SnTe2 (tin telluride) [#186] was studied in r²SCAN+rVV10, where its unit cell volume equals 191.2 Å³ and its number of formula units Z equals 2.
Within GGA-PBEsol, FeCo2B (iron cobalt boride) [#62] is found to have a unit cell volume (Z = 4) of 146.6 Å³.
Within PET-OMat-S (machine-learned potential), Li2AlGa2As (lithium aluminum gallium arsenide) [#156] is found to have a unit cell volume of 109.8 Å³ and a number of formula units Z of 1.
Within r²SCAN, CaLaFe2O6 [P-1] is found to have a unit cell volume (Z = 2) of 229.2 Å³ and a volume per atom of 11.46 Å³.
Co3NaGeO8 [#166] was studied in r²SCAN, where its unit cell volume (hexagonal axes, Z = 3) equals 457.5 Å³ and its volume per atom equals 11.73 Å³.
ScSi3 (scandium silicide) [#221] was studied in optB86b-vdW, where its unit cell volume (Z = 1) equals 62.22 Å³ and its volume per atom equals 15.55 Å³.
NiV2O6 [P-1] was studied in r²SCAN+U+rVV10, where its unit cell volume equals 288.9 Å³ and its number of formula units Z equals 3.
stannite ZnCu2GeS4 was studied in GGA-PBEsol, where its unit cell volume equals 291.2 Å³ and its number of atoms in the cell equals 16.
Within HISS, Ta5Ru [Cmmm] is found to have a unit cell volume of 205.0 Å³ and a number of atoms in the cell of 12.
D023 Al3Zr was studied in r²SCAN, where its unit cell volume equals 275.2 Å³, its number of formula units Z equals 4 and its volume per atom equals 17.20 Å³.
Within MACE-MPA-0 (machine-learned potential), GeSi7 [#6] is found to have a unit cell volume of 167.2 Å³ and a number of formula units Z of 1.
KInCl3 [R3] was studied in PET-OMAD-S (machine-learned potential), where its unit cell volume (hexagonal axes, 30 atoms) equals 922.2 Å³.
Ca2CuSi [Amm2] was studied in r²SCAN, where its unit cell volume equals 193.0 Å³ and its number of atoms in the cell equals 8.
Within r²SCAN, Ni2Cu2Te5Se [#59] is found to have a unit cell volume of 462.4 Å³ and a number of formula units Z of 2.
Within GFN1-xTB (tight binding), Chevrel phase InMo6S8 is found to have a unit cell volume (hexagonal axes, 45 atoms) of 807.9 Å³.
Within GGA-PBEsol, HfZr2TaN4 (hafnium zirconium tantalum nitride) [#10] is found to have a unit cell volume (8 atoms) of 90.57 Å³.
Within rVV10, C11H24Cl6Ga2Te2 [#2] is found to have a unit cell volume (90 atoms) of 1157 Å³.
Within r²SCAN+rVV10, Rb3Pa2S5Cl2 [I4/mmm] is found to have a unit cell volume (Z = 2) of 754.6 Å³.
Within HSE, Cu2HPSe4 [#1] is found to have a unit cell volume of 161.1 Å³ and a number of atoms in the cell of 8.
kesterite Cu2CdGeSe4 [I-4] was studied in r²SCAN, where its unit cell volume equals 370.8 Å³ and its number of formula units Z equals 2.
NbW2MoSe8 [Pmm2] was studied in rev-vdW-DF2, where its unit cell volume equals 250.3 Å³ and its number of atoms in the cell equals 12.
TiSn7O16 [C2] was studied in rigid-ion Morse (force field), where its unit cell volume equals 559.9 Å³ and its number of atoms in the cell equals 48.
Mg3ZnO4 (magnesium zinc oxide) [#8] was studied in MACE-MPA-0 (machine-learned potential), where its unit cell volume (16 atoms) equals 194.8 Å³.
Within GGA-PBE, In3AlN4 (indium aluminum nitride) [#160] is found to have a unit cell volume (hexagonal axes, 24 atoms) of 356.5 Å³.